Simulation summary

[r2SCAN meta-GGA] Co2Zn2Si (P-3m1): phonon-limited basal-plane resistivity at room temperature = 13.55 micro-ohm cm, phonon-induced electrical resistivity in the c direction at room temperature = 30.11 micro-ohm cm, electron-phonon coupling constant λ = 0.263, electron mean free path at room temperature = 7.623 nm
[DFT (PBEsol)] ZnLaNi2As2 (P-3m1), on the lattice of MgLaNi2As2: phonon-limited basal-plane resistivity at room temperature = 65.32 micro-ohm cm, phonon-induced electrical resistivity in the c direction at room temperature = 75.24 micro-ohm cm, electron-phonon coupling constant λ = 0.648, electron mean free path at room temperature = 3.008 nm
[r2SCAN meta-GGA] Hf2S (dihafnium sulfide) (P63/mmc): phonon-limited basal-plane resistivity at room temperature = 45.39 micro-ohm cm, phonon-induced electrical resistivity in the c direction at room temperature = 43.58 micro-ohm cm, electron-phonon coupling constant λ = 0.304, electron mean free path at room temperature = 5.939 nm